Calculated properties

cuprostibite (Cu2Sb) by r2SCAN => unscreened plasma frequency 6.45 eV, RMS Fermi velocity 9.73 ×10⁵ m/s, ρ·λ 11.9 ×10⁻¹⁶ Ω m², minimum unscreened plasma frequency 5.63 eV, maximum plasma frequency 6.83 eV, resistivity–mean free path product along the best axis 10.8 ×10⁻¹⁶ Ω m²
Y3Mg8 (R-3m) by r2SCAN => unscreened plasma frequency 3.26 eV, RMS Fermi velocity 4.51 ×10⁵ m/s, ρ·λ 22.2 ×10⁻¹⁶ Ω m², minimum unscreened plasma frequency 3.22 eV, maximum plasma frequency 3.29 eV, resistivity–mean free path product along the best axis 21.5 ×10⁻¹⁶ Ω m²
SmCr4Al8 (I4/mmm) by r2SCAN => unscreened plasma frequency 2.10 eV, RMS Fermi velocity 3.31 ×10⁵ m/s, ρ·λ 38.1 ×10⁻¹⁶ Ω m², minimum unscreened plasma frequency 1.62 eV, maximum plasma frequency 2.30 eV, resistivity–mean free path product along the best axis 32.3 ×10⁻¹⁶ Ω m²
BaTaRuAs2 (I-4m2) by r2SCAN => unscreened plasma frequency 2.94 eV, RMS Fermi velocity 3.62 ×10⁵ m/s, ρ·λ 22.0 ×10⁻¹⁶ Ω m², minimum unscreened plasma frequency 1.17 eV, maximum plasma frequency 3.51 eV, resistivity–mean free path product along the best axis 15.8 ×10⁻¹⁶ Ω m²
Ca2Zn4Ga3Sn (P-4m2) by r2SCAN => unscreened plasma frequency 5.51 eV, RMS Fermi velocity 8.52 ×10⁵ m/s, ρ·λ 14.4 ×10⁻¹⁶ Ω m², minimum unscreened plasma frequency 4.59 eV, maximum plasma frequency 5.92 eV, resistivity–mean free path product along the best axis 13.0 ×10⁻¹⁶ Ω m²
TaRuSi (P-62m) by r2SCAN => unscreened plasma frequency 2.66 eV, RMS Fermi velocity 2.27 ×10⁵ m/s, ρ·λ 17.4 ×10⁻¹⁶ Ω m², minimum unscreened plasma frequency 2.14 eV, maximum plasma frequency 3.48 eV, resistivity–mean free path product along the best axis 10.6 ×10⁻¹⁶ Ω m²
Cr3NiB3 (Cmcm) by r2SCAN => unscreened plasma frequency 1.84 eV, RMS Fermi velocity 1.58 ×10⁵ m/s, ρ·λ 26.0 ×10⁻¹⁶ Ω m², minimum unscreened plasma frequency 1.40 eV, maximum plasma frequency 2.08 eV, resistivity–mean free path product along the best axis 21.9 ×10⁻¹⁶ Ω m²
Ba4GaSi3 (Pmm2) by r2SCAN => unscreened plasma frequency 1.91 eV, RMS Fermi velocity 3.55 ×10⁵ m/s, ρ·λ 54.5 ×10⁻¹⁶ Ω m², minimum unscreened plasma frequency 0.59 eV, maximum plasma frequency 2.75 eV, resistivity–mean free path product along the best axis 29.6 ×10⁻¹⁶ Ω m²
Ni2Pd5Cu (I4/mmm) by r2SCAN => unscreened plasma frequency 4.41 eV, RMS Fermi velocity 3.82 ×10⁵ m/s, ρ·λ 10.7 ×10⁻¹⁶ Ω m², minimum unscreened plasma frequency 4.02 eV, maximum plasma frequency 5.09 eV, resistivity–mean free path product along the best axis 7.92 ×10⁻¹⁶ Ω m²
La5Ru2Au2 (Cmce) by r2SCAN => unscreened plasma frequency 2.35 eV, RMS Fermi velocity 3.33 ×10⁵ m/s, ρ·λ 32.6 ×10⁻¹⁶ Ω m², minimum unscreened plasma frequency 1.70 eV, maximum plasma frequency 2.99 eV, resistivity–mean free path product along the best axis 22.3 ×10⁻¹⁶ Ω m²
Sc4GaSnC2 (P-6m2) by r2SCAN => unscreened plasma frequency 4.53 eV, RMS Fermi velocity 9.62 ×10⁵ m/s, ρ·λ 23.5 ×10⁻¹⁶ Ω m², minimum unscreened plasma frequency 0.29 eV, maximum plasma frequency 5.54 eV, resistivity–mean free path product along the best axis 15.7 ×10⁻¹⁶ Ω m²
Hf3TiN (C2/m) by r2SCAN => unscreened plasma frequency 2.79 eV, RMS Fermi velocity 2.33 ×10⁵ m/s, ρ·λ 16.4 ×10⁻¹⁶ Ω m², minimum unscreened plasma frequency 2.67 eV, maximum plasma frequency 2.97 eV, resistivity–mean free path product along the best axis 15.5 ×10⁻¹⁶ Ω m²
Sc3CuGa3 (C2/m) by r2SCAN => unscreened plasma frequency 2.52 eV, RMS Fermi velocity 2.69 ×10⁵ m/s, ρ·λ 23.3 ×10⁻¹⁶ Ω m², minimum unscreened plasma frequency 1.93 eV, maximum plasma frequency 3.05 eV, resistivity–mean free path product along the best axis 18.2 ×10⁻¹⁶ Ω m²
YMg2Co (P-1) by r2SCAN => unscreened plasma frequency 2.38 eV, RMS Fermi velocity 2.69 ×10⁵ m/s, ρ·λ 25.7 ×10⁻¹⁶ Ω m², minimum unscreened plasma frequency 1.86 eV, maximum plasma frequency 2.90 eV, resistivity–mean free path product along the best axis 18.4 ×10⁻¹⁶ Ω m²
TaNbIr6 (P4/mmm) by r2SCAN => unscreened plasma frequency 5.24 eV, RMS Fermi velocity 7.37 ×10⁵ m/s, ρ·λ 14.2 ×10⁻¹⁶ Ω m², minimum unscreened plasma frequency 5.19 eV, maximum plasma frequency 5.33 eV, resistivity–mean free path product along the best axis 13.8 ×10⁻¹⁶ Ω m²
TiRuP (Pnma) by r2SCAN => unscreened plasma frequency 2.68 eV, RMS Fermi velocity 2.25 ×10⁵ m/s, ρ·λ 16.6 ×10⁻¹⁶ Ω m², minimum unscreened plasma frequency 2.37 eV, maximum plasma frequency 3.02 eV, resistivity–mean free path product along the best axis 13.7 ×10⁻¹⁶ Ω m²
V2RuRh3 (P2/m) by r2SCAN => unscreened plasma frequency 4.32 eV, RMS Fermi velocity 3.61 ×10⁵ m/s, ρ·λ 10.4 ×10⁻¹⁶ Ω m², minimum unscreened plasma frequency 2.94 eV, maximum plasma frequency 5.10 eV, resistivity–mean free path product along the best axis 7.61 ×10⁻¹⁶ Ω m²
La6ScZn5 (Cmmm) by r2SCAN => unscreened plasma frequency 2.41 eV, RMS Fermi velocity 2.68 ×10⁵ m/s, ρ·λ 24.8 ×10⁻¹⁶ Ω m², minimum unscreened plasma frequency 2.29 eV, maximum plasma frequency 2.61 eV, resistivity–mean free path product along the best axis 21.1 ×10⁻¹⁶ Ω m²
AgNi2O4 (R-3m) by r²SCAN+U => unscreened plasma frequency 1.88 eV, RMS Fermi velocity 1.91 ×10⁵ m/s, ρ·λ 29.0 ×10⁻¹⁶ Ω m², minimum unscreened plasma frequency 1.85 eV, maximum plasma frequency 1.90 eV, resistivity–mean free path product along the best axis 28.3 ×10⁻¹⁶ Ω m²
Sr3Ag2 (P4/mbm) by r2SCAN => unscreened plasma frequency 2.57 eV, RMS Fermi velocity 3.34 ×10⁵ m/s, ρ·λ 27.9 ×10⁻¹⁶ Ω m², minimum unscreened plasma frequency 2.46 eV, maximum plasma frequency 2.77 eV, resistivity–mean free path product along the best axis 26.8 ×10⁻¹⁶ Ω m²
Ti2NbRu (P4/mmm) by r2SCAN => unscreened plasma frequency 5.00 eV, RMS Fermi velocity 4.32 ×10⁵ m/s, ρ·λ 9.08 ×10⁻¹⁶ Ω m², minimum unscreened plasma frequency 3.44 eV, maximum plasma frequency 5.62 eV, resistivity–mean free path product along the best axis 7.04 ×10⁻¹⁶ Ω m²
TiTaWRh (P4mm) by r2SCAN => unscreened plasma frequency 3.43 eV, RMS Fermi velocity 3.46 ×10⁵ m/s, ρ·λ 16.8 ×10⁻¹⁶ Ω m², minimum unscreened plasma frequency 2.30 eV, maximum plasma frequency 3.87 eV, resistivity–mean free path product along the best axis 13.2 ×10⁻¹⁶ Ω m²
CaMg3Sn2 (C2/m) by r2SCAN => unscreened plasma frequency 2.63 eV, RMS Fermi velocity 5.13 ×10⁵ m/s, ρ·λ 39.0 ×10⁻¹⁶ Ω m², minimum unscreened plasma frequency 0.97 eV, maximum plasma frequency 3.51 eV, resistivity–mean free path product along the best axis 23.2 ×10⁻¹⁶ Ω m²
Y3Fe2Sn4 (P-1) by r2SCAN => unscreened plasma frequency 1.72 eV, RMS Fermi velocity 2.70 ×10⁵ m/s, ρ·λ 47.0 ×10⁻¹⁶ Ω m², minimum unscreened plasma frequency 1.52 eV, maximum plasma frequency 1.96 eV, resistivity–mean free path product along the best axis 38.2 ×10⁻¹⁶ Ω m²